DFT results

Compound, Space group, Theory, Result
MnBi2Te4, R-3m, CHGNet 0.3.0+D3(BJ) (machine-learned potential), "unit cell volume (hexagonal axes, Z = 3) 633.7 Å³"
cubic RuSe2, -, vdW-DF-cx, cell volume (12 atoms) 210.2 Å³
monoclinic AgAl, #12, GGA-PBE, unit cell volume (Z = 4) 135.7 Å³; volume per atom 16.96 Å³
hexagonal BaPPt, #187, MS0, volume of the conventional unit cell (Z = 1) 72.37 Å³; volume per atom 24.12 Å³
TiMoSi, Ima2, GGA-PBEsol, volume of the conventional unit cell 174.6 Å³; number of atoms in the cell 12; volume per atom 14.55 Å³
orthorhombic Au2CdLiNi4, #47, PET-OMat-S (machine-learned potential), conventional cell volume (8 atoms) 111.7 Å³
monoclinic K2O4W, #12, r²SCAN+D4, unit cell volume (Z = 4) 504.8 Å³; volume per atom 18.03 Å³
rhombohedral CsGeBr3, R3m, rev-vdW-DF2, volume of the conventional unit cell (hexagonal axes) 523.0 Å³; number of atoms in the cell 15; volume per atom 34.87 Å³
hexagonal Mn3Ta2V, #194, GGA-PBEsol, unit cell volume (Z = 2) 159.5 Å³; volume per atom 13.29 Å³
monoclinic Pd2Si2TiW, #11, r2SCAN meta-GGA, cell volume V 174.8 Å³; number of atoms in the cell 12
orthorhombic AsCs3F9InMn3, #21, r2SCAN meta-GGA, unit cell volume 1199 Å³; number of atoms in the cell 68
tetragonal GeHRuY, #129, r2SCAN meta-GGA, unit cell volume (8 atoms) 121.4 Å³